First-principles data

Task: estimate the DFT (r2SCAN) result for PdAu2Sn3 (R-3c).
Answer: absorptive part of the interband relative permittivity at 3 eV 7.8 and absorptive part of the interband relative permittivity at 5 eV 4.3

Task: estimate the DFT (r2SCAN) result for Ag₅Au₂In (Pbam).
Answer: absorptive part of the interband relative permittivity at 0.5 eV 107, absorptive part of the interband relative permittivity at 0.75 eV 45, absorptive part of the interband relative permittivity at 1 eV 20, absorptive part of the interband relative permittivity at 1.25 eV 10, absorptive part of the interband relative permittivity at 1.5 eV 5.8 and absorptive part of the interband relative permittivity at 2 eV 7.8

Task: estimate the DFT (r2SCAN) result for Pt₂Ge₃ (R3̄c).
Answer: absorptive part of the interband relative permittivity at 0.5 eV 51, absorptive part of the interband relative permittivity at 0.75 eV 58, absorptive part of the interband relative permittivity at 1 eV 44, absorptive part of the interband relative permittivity at 1.25 eV 39, absorptive part of the interband relative permittivity at 1.5 eV 27 and absorptive part of the interband relative permittivity at 2 eV 21

Task: estimate the DFT (r2SCAN) result for CaCu₄Au (F4̄3m).
Answer: absorptive part of the interband relative permittivity at 3 eV 10 and absorptive part of the interband relative permittivity at 5 eV 4.8

Task: estimate the DFT (r2SCAN) result for BaCu₂Zn (R3m).
Answer: absorptive part of the interband relative permittivity at 3 eV 5.5 and absorptive part of the interband relative permittivity at 5 eV 4.0

Task: estimate the r2SCAN+rVV10 result for PdGe₄ (P4/nbm).
Answer: absorptive part of the interband relative permittivity at 3 eV 15 and absorptive part of the interband relative permittivity at 5 eV 7.5

Task: estimate the DFT (r2SCAN) result for Y₂Rh₅CuB₂ (P4/mbm).
Answer: absorptive part of the interband relative permittivity at 0.5 eV 43, absorptive part of the interband relative permittivity at 0.75 eV 34, absorptive part of the interband relative permittivity at 1 eV 20, absorptive part of the interband relative permittivity at 1.25 eV 20, absorptive part of the interband relative permittivity at 1.5 eV 34 and absorptive part of the interband relative permittivity at 2 eV 21

Q: What does DFT (r2SCAN) give for Pd₈AgSb₂ (Immm)?
A: The absorptive part of the interband relative permittivity at 3 eV is 9.6 and the absorptive part of the interband relative permittivity at 5 eV is 5.3.

Q: What does DFT (r2SCAN) give for Pd₆AuBi (Fm3̄m)?
A: The absorptive part of the interband relative permittivity at 0.5 eV is 70, the absorptive part of the interband relative permittivity at 0.75 eV is 65, the absorptive part of the interband relative permittivity at 1 eV is 62, the absorptive part of the interband relative permittivity at 1.25 eV is 46, the absorptive part of the interband relative permittivity at 1.5 eV is 35 and the absorptive part of the interband relative permittivity at 2 eV is 20.

Task: estimate the DFT (r2SCAN) result for Sr2Ca6Ru (Fm-3m).
Answer: absorptive part of the interband relative permittivity at 0.5 eV 54, absorptive part of the interband relative permittivity at 0.75 eV 29, absorptive part of the interband relative permittivity at 1 eV 18, absorptive part of the interband relative permittivity at 1.25 eV 14, absorptive part of the interband relative permittivity at 1.5 eV 13 and absorptive part of the interband relative permittivity at 2 eV 7.7

Task: estimate the DFT (r2SCAN) result for ScRh₃Zn₂ (P3̄m1).
Answer: absorptive part of the interband relative permittivity at 0.5 eV 44, absorptive part of the interband relative permittivity at 0.75 eV 30, absorptive part of the interband relative permittivity at 1 eV 16, absorptive part of the interband relative permittivity at 1.25 eV 13, absorptive part of the interband relative permittivity at 1.5 eV 19 and absorptive part of the interband relative permittivity at 2 eV 17

Task: estimate the r2SCAN+rVV10 result for CaAu2Sb2 (P21/m).
Answer: absorptive part of the interband relative permittivity at 3 eV 16 and absorptive part of the interband relative permittivity at 5 eV 5.8

Task: estimate the DFT (r2SCAN) result for Tb2Mg3Ni2 (Cmmm).
Answer: absorptive part of the interband relative permittivity at 3 eV 9.8 and absorptive part of the interband relative permittivity at 5 eV 3.2

Q: What does DFT (r2SCAN) give for HfZrMnRh (P4mm)?
A: The absorptive part of the interband relative permittivity at 0.5 eV is 73, the absorptive part of the interband relative permittivity at 0.75 eV is 59, the absorptive part of the interband relative permittivity at 1 eV is 39, the absorptive part of the interband relative permittivity at 1.25 eV is 33, the absorptive part of the interband relative permittivity at 1.5 eV is 25 and the absorptive part of the interband relative permittivity at 2 eV is 21.

Q: What does DFT (r2SCAN) give for Ba₂AgZn₂ (C2/m)?
A: The absorptive part of the interband relative permittivity at 0.5 eV is 79, the absorptive part of the interband relative permittivity at 0.75 eV is 52, the absorptive part of the interband relative permittivity at 1 eV is 35, the absorptive part of the interband relative permittivity at 1.25 eV is 25, the absorptive part of the interband relative permittivity at 1.5 eV is 18 and the absorptive part of the interband relative permittivity at 2 eV is 8.7.

Q: What does DFT (r2SCAN) give for Zr2Pd2AgAuIn2 (P-4m2)?
A: The absorptive part of the interband relative permittivity at 0.5 eV is 26, the absorptive part of the interband relative permittivity at 0.75 eV is 25, the absorptive part of the interband relative permittivity at 1 eV is 27, the absorptive part of the interband relative permittivity at 1.25 eV is 25, the absorptive part of the interband relative permittivity at 1.5 eV is 22 and the absorptive part of the interband relative permittivity at 2 eV is 11.